Calculated properties

Q: What does r2SCAN give for IrRh2Y4 (R-3m)?
A: The B_0 is 94 GPa.